At the r²SCAN level, tetragonal PtRh6Fe (P4/mmm) shows a magnitude of m_s(Fe) with SOC of 3.38 Bohr magnetons.
According to r²SCAN+rVV10, orthorhombic RuRbCl6 (Cccm) has a net magnetic moment μ of 0.00 μ_B/atom.
At the r²SCAN+U level, monoclinic Ti2Cu3NaO6 (C2/m) shows a total (electronic + ionic) dielectric constant of 15.8.
According to rev-vdW-DF2, orthorhombic Ru4Sr2Ge2AsP (Amm2) (+2% equibiaxial strain in (100)) has a theoretical band-gap energy of 0.00 eV.
At the GGA-PBEsol level, monoclinic Al4Pt2Ni (C2/m) shows a mean atomic volume of 14.7 Å^3/atom.
According to r²SCAN, Sm3Pt7Sb4 (C2/m) has a L* of 75, a CIE a* of 1, a yellowness (b*) of -1 and a chroma (C*_ab) of 2.
At the r²SCAN+rVV10 level, BaFe4O7 (P63/m) (remark: not the ground state) shows a net magnetic moment μ of 1.67 μ_B/atom.
At the r²SCAN+U level, orthorhombic PaNi2TeO8 (Cmmm) shows an occupation n_3d per Ni atom of 8.1, an occupied Ni 3d band center relative to the Fermi level of -2.80 eV, an occupation n_6d per Pa atom of 1.5, an occupied Pa 6d band center relative to the Fermi level of -3.76 eV, an occupation n_5f per Pa atom of 1.6 and an occupied Pa 5f band center relative to the Fermi level of -2.11 eV.